Mn4AuGeC2 in P-6m2, no. 187 was studied in DFT (r2SCAN), where its volume equals 11.7 Å³/atom.
SiCoGe in Pnma, no. 62 (-2% strain applied along the [010] axis) was studied in DFT (r2SCAN), where its volume equals 13.9 Å³/atom.
Within PET-MAD-S 1.6 (machine-learned potential), Al7P2As3Sb2 in R3m (+1.5% biaxial strain in the (10-10) plane) is found to have a volume of 24.5 Å³/atom.
TaInS2 in P-6m2 (+2.4% uniaxial strain along [0001]) was studied in hybrid DFT (HSE06), where its volume equals 21.2 Å³/atom.
Within DFT (r2SCAN), the Ni-Cu compound Ni3Cu in C2/m, no. 12 is found to have a volume of 10.7 Å³/atom.
Within DFT (r2SCAN), the Sr-Pd-Ga compound Sr2Pd5Ga4 in Fmmm, no. 69 is found to have a volume of 19.7 Å³/atom.
Within DFT (r2SCAN), ordered Hf0.5Zr0.5Fe in P4/mmm, no. 123 is found to have a volume of 15.8 Å³/atom.
Mo2ReS5Te in Cm was studied in r²SCAN+D3(BJ), where its volume equals 19.2 Å³/atom.